DFT results

With r²SCAN+rVV10, we obtain for amorphous N52Si48 at 2.539 g/cm³ (remark: a learned potential made the glass) a high-frequency dielectric constant ε∞ of 4.99 and a zero-frequency dielectric constant of 9.11.